Computed values

[r2SCAN with HSE06 band edges] Nb2O14S3 [Pna21], O-site Cl (ClO), at (0.12, 0.65, 0.23) on Wyckoff site 4a, growth optimized to form this defect (remark: further charges may be stable): E_form (EF at midgap) = 0.26 eV
[r2SCAN with HSE06 band edges] Pt2BaS3 [P41212], S-site P (PS), at (0.74, 0.74, 0) on Wyckoff site 4a, growth optimized to form this defect: E_form (EF at midgap) = 0.20 eV
[r2SCAN with HSE06 band edges] chromatite (calcium chromate), O-site Cl (ClO), Δμ at the growth limit of lowest defect ΔHf: E_form (EF at midgap) = 1.61 eV
[r2SCAN with HSE06 band edges] B6P (boron subphosphide) [R-3m], P-site Ge (GeP), Δμ at the growth limit of lowest defect ΔHf: E_form (EF at midgap) = 0.25 eV
[r2SCAN+rVV10 with HSE06 band edges] MgY2Se4 spinel, Se-site Br (BrSe), Δμ at the growth limit of lowest defect ΔHf: E_form (EF at midgap) = -0.53 eV
[r2SCAN with HSE06 band edges] Mg5CdO6 [C2/m], Mg vacancy, site 4h at 0 0.17 0.5, in the growth that favours it most (remark: further charges may be stable): E_form (EF at midgap) = 0.84 eV
[r2SCAN with HSE06 band edges] YCuSe2 [C2/m], F on Se's site, site 4i at 0.38 0 0.71, in the growth that favours it most: E_form (EF at midgap) = 1.66 eV
[r2SCAN with HSE06 band edges] Na2LiN3H6 [P42/m], Na-site Mg (MgNa), Wyckoff position 2f (0.5, 0.5, 0.25), chemical potentials set by the host's decomposition products: E_form (EF at midgap) = -0.69 eV
[r2SCAN+rVV10 with HSE06 band edges] SrCaMgSbAs [Cmc21], O on As's site, in the growth that favours it most: E_form (EF at midgap) = 2.48 eV
[r2SCAN with HSE06 band edges] anorthite (CAS2) [P-1], O-site F (FO), 2i, frac. coords. 0.01 0.07 0.33, growth conditions minimizing the defect's E_form: E_form (EF at midgap) = 0.45 eV
[r2SCAN with HSE06 band edges] rhombohedral AlBiO3 [R3c], Al-site Mg (MgAl), Δμ at the growth limit of lowest defect ΔHf: E_form (EF at midgap) = -0.14 eV
[r2SCAN with HSE06 band edges] Ca5B3O9F [Cm], Ca-site vacancy (VCa), 4b (0.11 0.38 0.29), allowed μi giving the lowest defect E_form: E_form (EF at midgap) = 0.24 eV
[r2SCAN with HSE06 band edges] PdSeO4 (palladium selenate) [C2/c], Pd-site vacancy (VPd), chemical potential limit: equilibrium with host decomposition phases (remark: further charges may be stable): E_form (EF at midgap) = 1.17 eV
[r2SCAN with HSE06 band edges] SrMgSi [Pnma], interstitial Mg, in the growth that favours it most (remark: further charges may be stable): E_form (EF at midgap) = 2.41 eV
[r2SCAN+rVV10 with HSE06 band edges] Mg3TeSe2 [Cc], Te antisite on the Se site (TeSe), at (0.39, 0.25, 0.63) on Wyckoff site 4a, growth optimized to form this defect: E_form (EF at midgap) = -0.04 eV
[r2SCAN with HSE06 band edges] Ba2AlNbO6 (barium aluminum niobate) [Fm-3m], Al-site Si (SiAl), Δμ at the growth limit of lowest defect ΔHf (remark: further charges may be stable): E_form (EF at midgap) = 1.24 eV
[r2SCAN with HSE06 band edges] WAcTmO6 [P312], Ac-site Mg (MgAc), Δμ at the growth limit of lowest defect ΔHf: E_form (EF at midgap) = 2.22 eV
[r2SCAN with HSE06 band edges] ordered BeGeAs0.5P1.5 [C2], Ge-site vacancy (VGe), Δμ at the growth limit of lowest defect ΔHf (remark: further charges may be stable): E_form (EF at midgap) = 1.90 eV
[r2SCAN+rVV10 with HSE06 band edges] CdMoTeO6 (cadmium telluromolybdate) [P-421m], O-site F (FO), 4e (0.18, 0.68, 0.43), under optimal growth conditions for forming this defect (remark: further charges may be stable): E_form (EF at midgap) = 0.09 eV
[r2SCAN+rVV10 with HSE06 band edges] InCd2AgSe4 [I-42m], Ag antisite on the Cd site (AgCd), Δμ at the growth limit of lowest defect ΔHf: E_form (EF at midgap) = 0.51 eV
[r2SCAN with HSE06 band edges] Cu2CdSnSe2S2 [C2], N on Se's site, in the growth that favours it most: E_form (EF at midgap) = 3.08 eV
[r2SCAN with HSE06 band edges] Ca3BN3 [P4/mmm], Li on Ca's site, site 2h at 0.5 0.5 0.28, in the growth that favours it most (remark: further charges may be stable): E_form (EF at midgap) = 0.63 eV
[r2SCAN with HSE06 band edges] IrSbS [Pbca], S-site Br (BrS), Δμ at the growth limit of lowest defect ΔHf (remark: further charges may be stable): E_form (EF at midgap) = 1.59 eV
[r2SCAN with HSE06 band edges] Si2CN4 [Aea2], N-site P (PN), Wyckoff position 8b (0.03, 0.09, 0.06), chemical potentials fixed by the host's decomposition products (remark: further charges may be stable): E_form (EF at midgap) = 3.72 eV
[r2SCAN with HSE06 band edges] Ba(ClO3)2·H2O [C2/c], H vacancy, in equilibrium with the phases into which the crystal would decompose: E_form (EF at midgap) = 1.03 eV
[r2SCAN with HSE06 band edges] Ru3Al2Si3 [P-1], Mg on Al's site, site 2i at 0.05 0.64 0.27, in the growth that favours it most: E_form (EF at midgap) = -0.37 eV
[r2SCAN with HSE06 band edges] brownmillerite-type In2Sr2O5, Sr-site La (LaSr), Δμ at the growth limit of lowest defect ΔHf: E_form (EF at midgap) = -0.66 eV
[r2SCAN with HSE06 band edges] cubic calcium fluoride, Ca-site Mg (MgCa), Δμ at the growth limit of lowest defect ΔHf (remark: further charges may be stable): E_form (EF at midgap) = 0.86 eV
[r2SCAN+rVV10 with HSE06 band edges] AlInTe3 [Cc], Te interstitial (Te_i), Δμ at the growth limit of lowest defect ΔHf: E_form (EF at midgap) = 1.26 eV
[r2SCAN with HSE06 band edges] ZnSb2O4 [P42/mbc], Zn on Sb's site, in the growth that favours it most: E_form (EF at midgap) = 1.52 eV
[r2SCAN+rVV10 with HSE06 band edges] ThBa3Se5S2 [Imm2], Se-site vacancy (VSe), Wyckoff 4d, x = 0, y = 0.4, z = 0.62, most favourable chemical potentials for this defect (remark: further charges may be stable): E_form (EF at midgap) = 0.64 eV
[r2SCAN with HSE06 band edges] rutile germanium oxide [P42/mnm], O-site S (SO), Δμ at the growth limit of lowest defect ΔHf (remark: further charges may be stable): E_form (EF at midgap) = 3.98 eV